* UCu$_{2}$P$_{2}$O$_{10}$ in C2/m, no. 12: PBEsol net spin moment 0.00 μ_B/atom
* intermetallic Fe$_{2}$CuAl$_{3}$ in P4/mmm, no. 123: HSE06 (remark: doubtful: a missing or small moment may come from starting with too little spin, or none) net spin moment 0.00 μ_B/atom
* Mg2Al2Te2Se3 in P-3m1: rev-vdW-DF2 net spin moment 0.00 μ_B/atom
* bismuth scandium fluoride BiSc$_{2}$F$_{3}$ in P2/m, no. 10: r²SCAN+rVV10 net spin moment 0.00 μ_B/atom
* VPtSe2Te2 in P-6m2: rev-vdW-DF2 net spin moment 0.09 μ_B/atom
* Na3CrTi2Te6 in C2/m: r²SCAN+rVV10 net spin moment 0.42 μ_B/atom
* plutonium americium oxide PuAm$_{6}$O$_{12}$ in R$\bar{3}$, no. 148: r²SCAN+U net spin moment 1.58 μ_B/atom
* europium hydride Eu$_{2}$H$_{5}$ in I4$_{1}$/amd, no. 141: r2SCAN net spin moment 1.86 μ_B/atom
* scandium iron carbide Sc$_{2}$FeC$_{2}$ in C2/m, no. 12: r2SCAN net spin moment 0.00 μ_B/atom
* CuIn$_{3}$Sb$_{2}$Te$_{2}$ in P$\bar{4}$m2, no. 115: HSE06 net spin moment 0.00 μ_B/atom
* MgHgSi2As4 in I-4: r²SCAN+rVV10 net spin moment 0.00 μ_B/atom
* Sr$_{2}$Cu$_{3}$O$_{4}$I$_{2}$ in I4/mmm, no. 139: r2SCAN net spin moment 0.09 μ_B/atom
* intermetallic Sc$_{6}$PtSn$_{2}$ in P$\bar{6}$2m, no. 189: r2SCAN net spin moment 0.39 μ_B/atom
* Mn2AlB2 MAB phase in Cmmm, -1% uniaxial strain along [100]: LDA net spin moment 0.13 μ_B/atom
* zinc azide (Zn(N$_{3}$)$_{2}$) in C2, no. 5: HSE06 net spin moment 0.00 μ_B/atom
* cesium thallium nickel bromide CsTlNiBr$_{4}$ in P2$_{1}$/m, no. 11: r²SCAN+U+rVV10 net spin moment 0.00 μ_B/atom
* AgCuF6 in R-3, +2.4% biaxial strain in the (11-20) plane, other dimensions held: r²SCAN+D4 net spin moment 0.00 μ_B/atom
* barium palladium antimonide BaPd$_{2}$Sb$_{2}$ in P4/nmm, no. 129: r2SCAN net spin moment 0.00 μ_B/atom
* calcium plutonium bromide CaPu$_{2}$Br$_{6}$ in C2/m, no. 12: r²SCAN+rVV10 net spin moment 1.33 μ_B/atom
* ordered Sn$_{0.375}$Ge$_{0.5}$Si$_{0.125}$ in R3m, no. 160: r²SCAN+rVV10 net spin moment 0.00 μ_B/atom
* intermetallic ErMgAg in P$\bar{6}$2m, no. 189: r2SCAN (remark: 4f moments left out) net spin moment 0.00 μ_B/atom
* SrNi2Rh in R3m: r2SCAN net spin moment 0.42 μ_B/atom
* calcium neptunium fluoride CaNpF$_{6}$ in Fm$\bar{3}$m, no. 225: r²SCAN+U net spin moment 0.38 μ_B/atom
* Rb$_{2}$RhBr$_{2}$Cl$_{4}$ in I4/mmm, no. 139: r²SCAN+rVV10 net spin moment 0.11 μ_B/atom
* Zr3Ni8Au in P3m1: r2SCAN net spin moment 0.02 μ_B/atom
* niobium nitride Nb$_{5}$N$_{2}$ in P312, no. 149: r2SCAN net spin moment 0.00 μ_B/atom
* NiWO4 in P2/c, +1.5% biaxial strain in the (100) plane: r2SCAN (remark: not the ground state) net spin moment 0.33 μ_B/atom
* intermetallic Ti$_{3}$V$_{3}$Ir$_{2}$ in R32, no. 155: r2SCAN net spin moment 0.00 μ_B/atom
* intermetallic Sc$_{5}$Co$_{2}$Au in I4/mcm, no. 140: r2SCAN net spin moment 0.00 μ_B/atom
* silver copper tin selenide AgCuSnSe$_{4}$ in Imma, no. 74: r2SCAN net spin moment 0.00 μ_B/atom
* sodium hafnium selenide NaHfSe$_{2}$ in R$\bar{3}$m, no. 166: r2SCAN net spin moment 0.00 μ_B/atom
* sodium thallium lanthanum selenide Na$_{3}$TlLa$_{4}$Se$_{8}$ in R$\bar{3}$m, no. 166: r²SCAN+rVV10 net spin moment 0.00 μ_B/atom